Computed values

## cubic TaRu2Cd (No. 225)
r2SCAN+rVV10 results
cell volume: 249.4 Å³
number of formula units Z: 4

## tetragonal LiSiBO4 (No. 82)
r²SCAN results
cell volume (Z = 2): 131.6 Å³